Simulation summary

Formula & Theory & Remark & n (λ = 1550 nm) \\
\hline
amorphous Ge30S30Te23Si17 & r2SCAN with HSE06's shift & a learned potential made the glass & 3.173 \\
amorphous Sb31Ge28Te26Se15 & r2SCAN with HSE06's shift & a learned potential made the glass & 4.995 \\
amorphous S37Ge32Se31 & r2SCAN with HSE06's shift & a learned potential made the glass & 2.207 \\
amorphous Te79Si21 & r2SCAN with HSE06's shift & a learned potential made the glass & 3.584 \\
amorphous Sb36Te38Se26 & r2SCAN with HSE06's shift & a learned potential made the glass & 4.371 \\
amorphous Se76Sn11In7Te6 & r2SCAN with HSE06's shift & a learned potential made the glass & 2.990 \\
amorphous Sb57Ge8S35 & r2SCAN with HSE06's shift & a learned potential made the glass & 4.419 \\
amorphous Se70Ga23Te7 & r2SCAN with HSE06's shift & a learned potential made the glass & 3.007 \\
amorphous Sb16Te44Se40 & r2SCAN with HSE06's shift & a learned potential made the glass & 4.329 \\
amorphous Te40Si36Ge24 & r2SCAN with HSE06's shift & a learned potential made the glass & 3.967 \\
amorphous S69Se24As7 & r2SCAN with HSE06's shift & a learned potential made the glass & 2.217 \\
amorphous As27Te29S27Se17 & r2SCAN with HSE06's shift & a learned potential made the glass & 3.213 \\
amorphous Ge47Te19S18Se16 & r2SCAN with HSE06's shift & a learned potential made the glass & 3.755 \\
amorphous S49Sb31Ge20 & r2SCAN with HSE06's shift & a learned potential made the glass & 3.260 \\
amorphous Ge21Te52Se27 & r2SCAN with HSE06's shift & a learned potential made the glass & 3.891 \\
amorphous Te45Ge39Sb16 & r2SCAN with HSE06's shift & a learned potential made the glass & 4.870 \\